At the r2SCAN+rVV10 level, the point defect V_Cd (q = 0) in Cd2Be3Se4S (No. 36) shows a change in net spin moment caused by a single vacancy of 1.72 μ_B. According to r²SCAN, the point defect V_S (q = 0) in orthorhombic perovskite CaZrS3 (remark: unsure) has a change in net spin moment caused by a single vacancy of 0.00 μ_B. According to r²SCAN, a neutral Al vacancy in BaAl2C2 (P-3m1) has a change in net spin moment caused by a single vacancy of 0.00 μ_B. At the r²SCAN level, the point defect V_Pt (q = 0) in PtCdSi (No. 129) shows a change in net spin moment caused by a single vacancy of 0.00 μ_B.